Computed values

According to r²SCAN+SOC, electrons in Li5NBr2 (Immm) has a Seebeck coefficient at 600 K (doping 1e+18 per cm³) of -459 μV/K, a Seebeck coefficient at 600 K (doping 1e+19 per cm³) of -265 μV/K and a Seebeck coefficient at 600 K (doping 1e+20 per cm³) of -103 μV/K.
At the HSE06+SOC level, holes in ordered Cd₀.₅Zn₀.₅Te (P3m1) shows a Seebeck coefficient at 600 K (doping 1e+18 per cm³) of 500 μV/K, a Seebeck coefficient at 600 K (doping 1e+19 per cm³) of 309 μV/K, a Seebeck coefficient at 600 K (doping 1e+20 per cm³) of 158 μV/K and a Seebeck coefficient at 600 K (doping 1e+21 per cm³) of 54 μV/K.
According to r²SCAN+SOC, holes in TaP (I41md) (remark: The undoped crystal's own electrons and holes change the coefficient by 10 μV/K or more up to 10²⁰ per cm³ at 300 K, up to 10²⁰ at 600 K and up to 10²¹ at 900 K, and the second set's often at heavier doping and lower temperature too. Those values, of which some even have their sign reversed, hang on the overlap, and on giving electrons and holes the same relaxation time. r2SCAN can close a real gap. HSE06 gives these bands no gap) has a Seebeck coefficient at 600 K (doping 1e+18 per cm³) of -19 μV/K, a Seebeck coefficient at 600 K (doping 1e+19 per cm³) of -15 μV/K, a Seebeck coefficient at 600 K (doping 1e+20 per cm³) of 27 μV/K and a Seebeck coefficient at 600 K (doping 1e+21 per cm³) of 56 μV/K.
At the r²SCAN+SOC level, electrons in SrYCuTe₃ (Cmcm) (remark: The undoped crystal's own electrons and holes change the coefficient by 10 μV/K or more up to 10¹⁹ per cm³ at 900 K, and the second set's often at heavier doping and lower temperature too. Those values hang on the gap, and on giving electrons and holes the same relaxation time. r2SCAN usually makes a gap too narrow. HSE06 gives these bands a gap of 0.97 eV) shows a Seebeck coefficient at 600 K (doping 1e+18 per cm³) of -522 μV/K, a Seebeck coefficient at 600 K (doping 1e+19 per cm³) of -330 μV/K, a Seebeck coefficient at 600 K (doping 1e+20 per cm³) of -149 μV/K and a Seebeck coefficient at 600 K (doping 1e+21 per cm³) of -47 μV/K.
According to r²SCAN+SOC, holes in ZnAlPS (R3m) has a Seebeck coefficient at 600 K (doping 1e+18 per cm³) of 638 μV/K, a Seebeck coefficient at 600 K (doping 1e+19 per cm³) of 440 μV/K, a Seebeck coefficient at 600 K (doping 1e+20 per cm³) of 249 μV/K and a Seebeck coefficient at 600 K (doping 1e+21 per cm³) of 96 μV/K.
At the HSE06+SOC level, electrons in Ca5Al6O14 (Cmc21) shows a Seebeck coefficient at 600 K (doping 1e+18 per cm³) of -477 μV/K, a Seebeck coefficient at 600 K (doping 1e+19 per cm³) of -282 μV/K and a Seebeck coefficient at 600 K (doping 1e+20 per cm³) of -113 μV/K.
According to r²SCAN+SOC, holes in CaGa₂TeO₆ (C2/c) has a Seebeck coefficient at 600 K (doping 1e+18 per cm³) of 807 μV/K, a Seebeck coefficient at 600 K (doping 1e+19 per cm³) of 609 μV/K, a Seebeck coefficient at 600 K (doping 1e+20 per cm³) of 410 μV/K and a Seebeck coefficient at 600 K (doping 1e+21 per cm³) of 211 μV/K.
At the r²SCAN+SOC level, holes in Tl2SnF6 (P-3m1) shows a Seebeck coefficient at 600 K (doping 1e+18 per cm³) of 863 μV/K, a Seebeck coefficient at 600 K (doping 1e+19 per cm³) of 665 μV/K, a Seebeck coefficient at 600 K (doping 1e+20 per cm³) of 466 μV/K and a Seebeck coefficient at 600 K (doping 1e+21 per cm³) of 266 μV/K.